Computed values

With DFT-r2SCAN, we obtain for Tl2Ge2S5 [C2/c] an ε_elec from r2SCAN of 5.59.

With DFT-r2SCAN, we obtain for the calcium tin bromide Ca5Sn3Br [C2/m] a mean Bader basin volume V_Bader of Ca of 16.0 Å³, a mean Bader basin volume V_Bader of Sn of 51.9 Å³ and a mean Bader basin volume V_Bader of Br of 32.6 Å³.

With r2SCAN, harmonic, we obtain for the hafnium vanadium oxide HfV4O12 [P21] a minimum optical phonon frequency at q = 0 (r2SCAN, imaginary given as negative) of 45 cm^-1, a r2SCAN maximum zone-center phonon frequency without the nonanalytic correction of 1044 cm^-1, a DFT (r2SCAN) frequency of the lowest-lying period-doubling lattice mode (imaginary taken as negative) of 23 cm^-1, a frequency of the leading phonon instability in r²SCAN (negative, 0 if no mode is unstable) of 0 cm^-1, a maximum phonon frequency (r2SCAN) of 1052 cm^-1 and a centre of gravity of the r²SCAN vibrational density of states of 406 cm^-1.

Calculations on Sr2LuRuO6 [P21/c] (at 600 K) with DFT-r2SCAN yield a force from third-order IFCs as % of that from second-order IFCs at classical thermal displacements of 22, a percent 4-phonon contribution to τ⁻¹ of heat-carrying phonons of 16 and a coherences' conductivity κ_C as a percentage of total lattice thermal conductivity of 29.

Calculations on Y2MgTe4 [C2/m] (at 300 K) with r2SCAN+rVV10 yield a force from third-order IFCs as % of that from second-order IFCs at classical thermal displacements of 20, a percent 4-phonon contribution to τ⁻¹ of heat-carrying phonons of 6 and a coherences' conductivity κ_C as a percentage of total lattice thermal conductivity of 4.

With DFT-r2SCAN, we obtain for dichromium carbide [P-3m1] (remark: The state that began with all its spins parallel has lost its moments, and lies 56 meV per spin above this order in r2SCAN, which is far less than parallel spins do in the model. So its spins don't follow the model, and none of these values can be relied on) a mean Cr spin magnetic moment including the spin polarization it induces of 1.32 μ_B.

With DFT-r2SCAN, we obtain for BaSi4O9 [C2] a wavenumber of the lowest-lying optical phonon at the Brillouin zone centre (negative if imaginary) of 35.13 cm^-1, a mean clamped-ion dielectric constant of 2.942 and a long-wavelength index of refraction (isotropic average) of 1.715.

With DFT-r2SCAN, we obtain for Y3MgAl2 [P-3m1] an elastic stiffness constant C11 of 132 GPa, an elastic stiffness constant C12 of 33.1 GPa, an elastic stiffness constant C13 of 14.5 GPa, an elastic stiffness constant C33 of 147 GPa, an elastic stiffness constant C44 of 33.2 GPa and an elastic stiffness constant C14 of -22.9 GPa.

With r2SCAN shifted to the HSE06 gap, we obtain for the sodium strontium plutonium oxide NaSr2PuO6 [P21/c] a direct absorption edge (α = 1 μm⁻¹) of 3.62 eV, a theoretical absorption onset energy minus bandgap of 0.20 eV, a direct absorption edge (α = 10 μm⁻¹) of 3.74 eV, a 589 nm absorption coefficient due to k-conserving transitions of 0.00 per μm and an ideal solar cell efficiency for a 0.5 μm thick absorber with direct absorption only of 0.8 %.

Calculations on W2Si [I4/mcm] with PBEsol+DMFT at 600 K with a fixed double counting yield a smaller of the magnetic-ion shares of the valence and conduction band edge states in DMFT, taken as 0 when no gap exists or a wide band sets it of 0.00 %.

Calculations on Zr3NiCuAuAl3 [P-6] with DFT-r2SCAN yield a bare intraband plasma frequency ħω_p of 2.29 eV, a minimum unscreened ħω_p over polarizations of 1.59 eV, a ħω of the lowest plasmon of 15.92 eV, an α_s (opaque sample) of 43 %, a luminous transmittance of a 10 nm thick film of 22 % and a hyperbolic bandwidth of 0.00 eV.

With r2SCAN+U, we obtain for Ag3PuCl6 [R-3] a mean atomic volume of 26.3 Å³/atom.

With DFT-PBEsol, we obtain for the titanium cobalt platinum silicide Ti2CoPt2Si4 [P-3m1] a ΔH_f of -0.69 eV atom⁻¹.

With DFT-r2SCAN, we obtain for intermetallic Ag2ZnAl [P4/mmm] a D(E_F) of 0.18 per eV per atom.

With DFT-r2SCAN, we obtain for the scandium vanadium iron boride Sc2VFe5B2 [P4/mbm] a Sc 3d partial density of states at the Fermi level per eV per Sc atom of 0.44, a V 3d partial density of states at the Fermi level per eV per V atom of 0.37, a Fe 3d partial density of states at the Fermi level per eV per Fe atom of 0.76 and a B 2p partial density of states at the Fermi level per eV per B atom of 0.11.

Calculations on a native oxygen interstitial in a-Sc40O60 with DFT-HSE06 (remark: this method missed its lab check; a learned potential made the glass) yield a standard deviation over sites of the vertical charge transition level above the VBM, charge +1 to 0 of 0.29 eV, a standard deviation over sites of the vertical charge transition level above the VBM, charge -1 to -2 of 0.48 eV and a standard deviation over sites of the vertical charge transition level above the VBM, charge -2 to -1 of 0.13 eV.

With DFT-r2SCAN, we obtain for intermetallic BaIn [I4/mmm] a barium 5p occupation number per atom of 6.0, an occupied Ba 5p band centre relative to E_F of -14.13 eV, an indium 5s occupation number per atom of 1.5, an occupied In 5s band centre relative to E_F of -4.99 eV, an indium 5p occupation number per atom of 2.7 and an occupied In 5p band centre relative to E_F of -1.26 eV.

With DFT-PBEsol, we obtain for the titanium cadmium chloride Ti2CdCl4 [C2/m] (on the lattice of Ti2CdBr4) a θ_D^el of 174.2 K.

With DFT-r2SCAN, we obtain for the (210) surface plane of tantalum platinum silicide TaPtSi [Pnma] a γ_surf of 1.84 J/m^2.

Calculations on intermetallic Zr3RhIr2Zn3 [P-62m] with DFT-r2SCAN yield a bare intraband plasma frequency ħω_p of 3.42 eV, a minimum unscreened ħω_p over polarizations of 3.27 eV, a ħω of the lowest plasmon of 15.39 eV, an α_s (opaque sample) of 43 %, a luminous transmittance of a 10 nm thick film of 24 % and a hyperbolic bandwidth of 0.00 eV.

Calculations on the calcium zirconium titanium oxide CaZrTi2O7 [P-1] with DFT-HSE06 yield a mean atomic volume of 11.5 Å³/atom.

With DFT-r2SCAN, we obtain for intermetallic Pd4Pt3Ga [C2/m] an absorption cross section per unit volume of a small sphere in water from 400 to 700 nm of 16 μm²/μm³ and an absorption cross section per unit volume of a small sphere in water from 700 to 1350 nm of 3.3 μm²/μm³.

With DFT-r2SCAN, we obtain for the calcium gold zinc germanide Ca2Au4ZnGe3 [P-4m2] an intraband plasma frequency of 5.18 eV, a v_F,rms of 7.58 ×10⁵ m/s, a product of resistivity and mean free path of 14.4 ×10⁻¹⁶ Ω m², a lowest Drude plasma frequency of 4.95 eV, a maximum plasma frequency of 5.30 eV and a product of bulk resistivity and mean free path (ρ_0λ) along the optimal axis of 13.1 ×10⁻¹⁶ Ω m².

Calculations on ordered MnRu2Sb0.25As0.75 [Pm-3m] (-2.25% uniaxial strain along [001], other dimensions held) with DFT-r2SCAN yield a DOS near E_F (about ±0.4 eV) of 0.504 states/eV per atom, a spin polarization near the Fermi level of 89.20 %, a largest local spin magnetic moment μ_spin of 3.694 μ_B, a strain energy of 8.371 meV/atom and a uniaxial stress (+ tensile, − compressive) of -8.627 GPa.